First-principles data

| compound | space group | functional | remark | magnetic moment per formula unit [μB] |
|---|---|---|---|---|
| Mo2PdTe3Se3 | R3 | revTPSS | another spin order may be lower | 1.69 |
| Mn3Co4As4 | R3m | DFT (r2SCAN) | - | 0.00 |
| BaGa2GeS6 | P1 | hybrid DFT (HSE06) | - | 0.00 |
| CoSnF6 | R-3 | r²SCAN+rVV10 | - | 0.00 |